Simulation summary

r2SCAN+rVV10 run on cubic TiRu(110)/hexagonal MoTe2(0001) interface finished: shortest interatomic distance across the interface = 2.58 angstrom, interface dipole = 0.32 eV
r2SCAN+rVV10 run on Sn3InCl7 in C2/m finished: hole mass 3° off [101] = 0.73 m₀, hole effective mass along b = 1.5 m₀, hole mass 12° off [10−1] = 5.7 m₀
r2SCAN+rVV10 with HSE06 band edges run on Y2TeSe2 in Immm, Y_i (remark: further charges may be stable) finished: zero-phonon line (ZPL) for hole capture at q = +2 = 1.51 eV, Franck-Condon shift d_FC for capture of a hole by a center of charge +2 = 0.25 eV, mean phonon energy E_ph for capture of a hole by the +2 charge state = 20 meV, HR factor S, lower limit (h⁺ capture, charge state +2) = 12.6, crossing-point barrier for nonradiative multiphonon hole capture by the center in charge state +2 = 1.59 eV, PL peak position for radiative hole capture by the +2 charge state = 1.26 eV
r2SCAN run on ScCuOS in R-3m finished: root-mean-square displacement of Cu along one axis at 298 K = 0.113 angstrom, root-mean-square displacement of Sc along one axis at 298 K = 0.072 angstrom, root-mean-square displacement of O along one axis at 298 K = 0.076 angstrom, root-mean-square displacement of S along one axis at 298 K = 0.081 angstrom
r2SCAN+rVV10 run on cubic La(110)/orthorhombic PtSi(101) interface finished: W_sep = 3.22 J/m^2, shortest interatomic distance across the interface = 2.96 angstrom, contact potential difference V_CPD = -2.21 eV
HSE06 run on Zn3BeO4 in I-42m, at a pressure of 5 GPa finished: calculated band gap = 3.46 eV
r2SCAN run on Mg2CdZnS4 in Cm, at 1.5 GPa finished: m_h* (harmonic average over directions) = 0.548 m₀
r2SCAN+rVV10 run on Pm-3m KZnF3(110) on Cmc21 ZrGeTe4(010) finished: W_sep = 0.294 J/m^2, shortest interatomic distance across the interface = 2.85 angstrom, interface dipole = 0.324 eV
r2SCAN run on Al35CmN36 in P3m1 finished: bulk modulus K = 205 GPa
PBEsol run on La2Au4ZnGaIn2 in C222 finished: lowest Γ-point phonon frequency excluding acoustic modes (imaginary reported as negative) = 37.07 1/cm
r2SCAN+U+rVV10 run on RuNiCsBr6 in P312 finished: magnitude of the Ni quadrupole coupling constant = 3.47 MHz, highest Ni NQR frequency = 1.74 MHz, V_zz(Ru) = -18.1 ×10²¹ V/m², ruthenium electric field gradient (EFG) asymmetry parameter = 0.43, magnitude of the Ru quadrupole coupling constant = 201 MHz, highest Ru NQR frequency = 58.3 MHz
r2SCAN run on NaRaY(BO3)2 in R-3 finished: average volume per atom = 14.1 Å³/atom
PBEsol run on SnIn2GeTe4 in P2/m, Bi_Te (next to 2 Ge, 3 In and 1 Sn), with 12.5% bismuth finished: electronic density of states near the Fermi level (within about 0.4 eV) = 0.434 states/eV per atom
r2SCAN run on Pd2Sb in I4/mmm, (110) surface finished: surface energy γ = 0.71 J/m^2
HSE06 run on CuCoNiW in F-43m, fixed WRhCoCu cell finished: near-E_F spin polarization = 50.71 %
r2SCAN+SOC run on CrMnFe2N in P4/mmm finished: orbital magnetic moment of chromium with spins along c = -0.017 Bohr magnetons, orbital magnetic moment of nitrogen with spins along c = 0.003 Bohr magnetons, Cr orbital moment for magnetization along the a axis = -0.014 Bohr magnetons
PBEsol run on AlInB2P4 in Pmm2 finished: average volume per atom = 16.6 Å³/atom
PBEsol run on Ir4Co4RhHf3 in P2/m finished: electronic density of states near the Fermi level (within about 0.4 eV) = 1.092 states/eV per atom, near-E_F spin polarization = -7.81 %, maximum atom-resolved spin moment = 0.550 Bohr magnetons
r2SCAN run on MgSbTe2Br in C2/m (remark: without LO-TO splitting) finished: highest phonon wavenumber at q = 0 (without LO–TO splitting) = 237 1/cm
r2SCAN+rVV10 run on glassy Bi0.4Nb0.19Te0.41O1.9 (remark: a learned potential made the glass) finished: density = 6.508 g/cc, Young's modulus E = 44.749 GPa, average number of nearest neighbors per cation = 5.034, average bond length = 2.141 angstrom, formation energy per atom = -1.609 eV/atom
r2SCAN+U+rVV10 run on Cr2Ba2RbCl11 in I4/mmm finished: average Bader volume of Rb = 30.2 Å3, average Bader volume of Ba = 25.7 Å3, average Bader volume of Cr = 8.9 Å3, average Bader volume of Cl = 28.6 Å3
HSE06 run on ZnGaON in Pca21, N on O's site (remark: further charges may be stable) finished: (0/-) defect level above the top of the valence band = 0.86 eV, (0/-) defect level below the bottom of the conduction band = 1.82 eV
r2SCAN+rVV10 shifted to the HSE06 gap run on Y2InCl7 in Pnma finished: long-wavelength index of refraction = 1.90, electronic contribution to the dielectric constant = 3.62, n at 589 nm = 1.95, Δn(λ → ∞) = 0.034, birefringence at a wavelength of 589 nm = 0.036, Abbe number (ν_d) = 27
HSE06 run on Cs2LiNd(BO3)2 in Pbcm finished: electronic contribution to the dielectric constant = 2.88, refraction index = 1.70, double refraction = 0.008, sub-bandgap reflectance = 0.067, electronic polarizability volume = 17.1 Å³ per formula unit
r2SCAN+rVV10 with HSE06 band edges run on P-3m1 Pd3P2S8(0001) on P63/mmc MoSe2(0001) finished: hole barrier from Pd3P2S8 into MoSe2 = -1.63 eV, electron barrier from MoSe2 into Pd3P2S8 = -0.513 eV
r2SCAN run on Hf6PdSb2 in P-62m finished: reflectivity for light of wavelength 450 nm = 50 %, reflectivity for light of wavelength 550 nm = 52 %, reflectivity for light of wavelength 633 nm = 57 %, reflectivity for light of wavelength 650 nm = 58 %
r2SCAN+rVV10 shifted to the HSE06 gap run on C14H12CuN4O4 in C2/c finished: refractive index at 589 nm at 13° to the c axis = 1.67, refractive index for 589 nm light polarised parallel to the b-axis = 1.74, refractive index n at 14° from [100] (λ = 589 nm) = 1.87
HSE06 run on TaCoMo in Imma, 1 + 1 superlattice finished: electronic density of states near the Fermi level (within about 0.4 eV) = 0.701 states/eV per atom
r2SCAN run on Mg2AgAu in Fm-3m finished: unscreened intraband plasma energy = 8.34 eV, lowest plasmon energy ħω_pl = 7.84 eV, −ε_1/ε_2 at 633 nm = 0.65, solar absorptance α_s (opaque) = 18 %, luminous transmittance of a 10 nm thick film = 19 %, average interband dielectric loss factor ε″ over the 800–2500 nm band = 19
r2SCAN+U run on NpTl2Br2Cl4 in C2/m finished: minimum Np–Cl interatomic distance = 2.61 angstrom, minimum Np–Br interatomic distance = 2.77 angstrom, minimum Tl–Cl interatomic distance = 3.30 angstrom
r2SCAN run on GaZn2PN4 in I-4 finished: low-frequency dielectric constant = 10.0
r2SCAN run on Al6LaCa2 in P6/mmm finished: small-sphere absorption in water over the 400–700 nm range = 16 μm²/μm³, small-sphere absorption in water over the 700–1350 nm range = 5.7 μm²/μm³